{"formula": "LaLuNi2Sn", "sg": "Cmmm, no. 65", "xc": "DFT-r2SCAN", "unit cell volume (20 atoms) [Å³]": 407.8}
{"formula": "PdAl", "sg": "R-3m, no. 166", "xc": "vdW-DF2", "unit cell volume (hexagonal axes) [Å³]": 92.82, "number of formula units Z": 3, "volume per atom [Å³]": 15.47}
{"formula": "BaGa2", "sg": "Imma, no. 74", "xc": "DFT-r2SCAN", "unit cell volume (Z = 4) [Å³]": 310.0}
{"formula": "CrFe4Rh", "sg": "F-43m, no. 216", "xc": "DFT-r2SCAN", "remark": "doubtful", "unit cell volume (24 atoms) [Å³]": 312.2}
{"formula": "Rh4InSn6", "sg": "I-42m", "xc": "PET-MAD-S 1.6 (machine-learned potential)", "unit cell volume (22 atoms) [Å³]": 463.7, "volume per atom [Å³]": 21.08}
{"formula": "Li2ZnH4", "sg": "Fd-3m, no. 227", "xc": "DFT-r2SCAN", "unit cell volume (Z = 8) [Å³]": 480.5}
{"formula": "TaNbC2", "sg": "P-6m2, no. 187", "xc": "DFT-PBEsol", "unit cell volume [Å³]": 45.26, "number of formula units Z": 1}
{"formula": "zircon-type lutetium orthophosphate", "sg": "I4_1/amd, no. 141", "xc": "DFT-PBEsol", "unit cell volume (Z = 4) [Å³]": 274.8}
{"formula": "MgH2SO4F2", "sg": "C2/c, no. 15", "xc": "r²SCAN+rVV10", "unit cell volume [Å³]": 454.8, "number of atoms in the cell": 40}
{"formula": "Hf2BTe", "sg": "R-3m, no. 166", "xc": "DFT-r2SCAN", "unit cell volume (hexagonal axes, Z = 3) [Å³]": 226.9}
{"formula": "bismuth", "sg": "R-3c, no. 167", "xc": "DFT-PBEsol", "unit cell volume (hexagonal axes, 18 atoms) [Å³]": 561.6}
{"formula": "Ta3Ru", "sg": "Cmcm, no. 63", "xc": "DFT-r2SCAN", "unit cell volume [Å³]": 267.4, "number of formula units Z": 4, "volume per atom [Å³]": 16.71}
{"formula": "HfZrCr4", "sg": "F-43m", "xc": "HSE03", "unit cell volume [Å³]": 350.4, "number of formula units Z": 4, "volume per atom [Å³]": 14.60}
{"formula": "Cs4Bi2S", "sg": "C2/m", "xc": "r²SCAN+rVV10", "unit cell volume (Z = 2) [Å³]": 614.2}
{"formula": "Mg2GeO2Te2", "sg": "Cm, no. 8", "xc": "DFT-PBEsol", "unit cell volume [Å³]": 569.2, "number of atoms in the cell": 28}
{"formula": "InCuSSe", "sg": "C2/m, no. 12", "xc": "DFT-r2SCAN", "unit cell volume [Å³]": 348.4, "number of formula units Z": 4}